Zr2SnC MAX phase [P63/mmc]
functional: DFT-r2SCAN
r²SCAN fraction of the positive part of CTE(300 K) compensated by modes with γ_i < 0: 0.00 %
α_V/3 at 300 K (r2SCAN, full QHA): 8.0 10⁻⁶/K
expt.: linear thermal expansion coefficient 8.3 10⁻⁶/K (211 MAX phase, polycrystal, dilatometry)

zinc blende manganese sulfide
functional: DFT-r2SCAN
r²SCAN fraction of the positive part of CTE(300 K) compensated by modes with γ_i < 0: 69 %
α_V/3 at 300 K (r2SCAN, full QHA): 2.6 10⁻⁶/K